Simulation summary

formula	symmetry	functional	result
V11W2	R-3m	r2SCAN	mean V Bader volume 13.0 Å^3; mean W Bader volume 19.6 Å^3
TiV2S4	C2/m	r2SCAN	mean Ti Bader volume 9.2 Å^3; mean V Bader volume 10.0 Å^3; mean S Bader volume 22.6 Å^3
Ba5Ag2Au5	C2/m	r2SCAN	mean Ba Bader volume 28.7 Å^3; mean Ag Bader volume 26.4 Å^3; mean Au Bader volume 36.0 Å^3
Nb6RuIr5	C2/m	r2SCAN	mean Nb Bader volume 12.8 Å^3; mean Ru Bader volume 17.1 Å^3; mean Ir Bader volume 19.2 Å^3
hexagonal Ce2O3	-	r2SCAN+U	mean Ce Bader volume 18.1 Å^3; mean O Bader volume 14.4 Å^3
La4AuAl12	Im-3m	r2SCAN	mean La Bader volume 22.7 Å^3; mean Au Bader volume 34.6 Å^3; mean Al Bader volume 19.5 Å^3
AlC3NS2Cl5	P-1	r2SCAN+rVV10	mean Al Bader volume 4.5 Å^3; mean C Bader volume 9.1 Å^3; mean N Bader volume 15.1 Å^3; mean S Bader volume 20.5 Å^3; mean Cl Bader volume 32.7 Å^3
FeCoNi2	Cmmm	r2SCAN	mean Fe Bader volume 10.3 Å^3; mean Co Bader volume 10.8 Å^3; mean Ni Bader volume 11.2 Å^3